We ran r2SCAN with HSE06 band edges on interstitial O in TaON (C2/m) (in the growth that favours it most) (remark: further charges may be stable) and found that its energy of formation for net charge -2 with the electron chemical potential at the VBM is 8.22 eV.

We ran r2SCAN+rVV10 on ordered InSb₀.₅P₀.₅ (I4̄2d) and found that its E_form is -0.25 eV atom⁻¹.

We ran r2SCAN+rVV10 with HSE06 band edges on Ba(Zn) in Ba₂ZnSb₂ (Ibam) (in the growth that favours it most) and found that its formation energy with the Fermi level at midgap is 1.82 eV.

When CaPdAgAu (I4̄m2) is calculated with r2SCAN, the Pd quadrupolar coupling constant CQ (absolute value) is 112 MHz, the highest Pd NQR frequency is 33.7 MHz, the Vzz at the Ag nucleus is -11.7 ×10²¹ V/m² and the electric field gradient asymmetry η at the silver nucleus is 0.00.

We ran r2SCAN on Ca₂CuAuSb₂ (Pm) and found that its D(EF) is 0.023 per eV per atom.

When MnGaSn₂S₅ (Cmc2₁) is calculated with r2SCAN+rVV10, the stiffness coefficient c44 is 17.9 GPa, the stiffness coefficient c55 is 21.5 GPa and the stiffness coefficient c66 is 21.1 GPa.

We ran r2SCAN+U on Y₂MgCoO₆ (P2₁/c) and found that its number of electrons in occupied 4d states per Y atom is 1.2, its barycentre of the filled part of the Y 4d band referenced to the valence band edge Ev is -2.58 eV, its number of electrons in occupied 3d states per Co atom is 6.9, its barycentre of the filled part of the Co 3d band referenced to the valence band edge Ev is -3.32 eV, its number of electrons in occupied 2p states per O atom is 5.0 and its barycentre of the filled part of the O 2p band referenced to the valence band edge Ev is -2.08 eV.

When Zr₂CrCoIr₂Al₂ (P4̄m2) is calculated with r2SCAN, the shear modulus μ is 76.8 GPa, the Young's modulus of elasticity is 200 GPa, the ν is 0.31, the crystal density is 9.78 g/cm³, the hydrostatic bulk modulus is 171 GPa and the A^U is 1.3.